Computed values

Crystal, Symmetry, Theory, Result
Ge2Te3, "P-31m, no. 162", r2SCAN+rVV10, unit cell volume (10 atoms) 295.4 Å³; volume per atom 29.54 Å³
CaBa4O5, "I4/m, no. 87", GGA-PBEsol, cell volume V 384.6 Å³; number of formula units Z 2
WC-type tantalum carbide, -, SCAN, volume of the unit cell (2 atoms) 22.71 Å³
Ca2Pd5Au4, Fmmm, r²SCAN, volume of the unit cell (Z = 4) 881.8 Å³; volume per atom 20.04 Å³
Ni2Ti3Si3, "Cmcm, no. 63", r²SCAN, unit-cell volume 433.0 Å³; number of atoms in the cell 32
NaInSe2, R-3m, vdW-DF-cx, volume of the conventional unit cell (hexagonal axes) 289.2 Å³; number of atoms in the cell 12
Pb4Te3Se, Pm-3m, GGA-PBEsol, unit cell volume 256.1 Å³; number of formula units Z 1
CaTi4S8, C2/m, r²SCAN, unit cell volume 559.5 Å³; number of atoms in the cell 26; volume per atom 21.52 Å³
MoNbSe2Te2, "P2/m, no. 10", GGA-PBE, unit cell volume 157.0 Å³; number of atoms in the cell 6
Mg2TiPb, P4/mmm, WC, unit cell volume 80.75 Å³; number of formula units Z 1; volume per atom 20.19 Å³
Nb5VNi2, P-4m2, SevenNet-0 (machine-learned potential), conventional cell volume (8 atoms) 127.8 Å³
Zn3YbO4, "Cmmm, no. 65", r²SCAN, volume of the conventional unit cell 176.0 Å³; number of formula units Z 2
cubic Laves phase Pt2Pr, -, GGA-PBE, cell volume V 481.4 Å³; number of atoms in the cell 24
ordered K0.75Rb0.25H, "Pm-3m, no. 221", GGA-PBEsol, unit cell volume (8 atoms) 184.9 Å³; volume per atom 23.11 Å³
Cs2Pb2Br5Cl, I4/mmm, PET-MAD-S 1.6+D3(BJ) (machine-learned potential), unit cell volume (20 atoms) 804.9 Å³; volume per atom 40.24 Å³
W4TaHf, "Cmmm, no. 65", TM, cell volume (Z = 2) 201.9 Å³